Simulation summary

Q: What does PET-OMAD-S (machine-learned potential) give for cubic CoMo$_{2}$ (Fm$\bar{3}$m, #225)?
A: The conventional cell volume is 183.2 Å³ and the number of formula units Z is 4.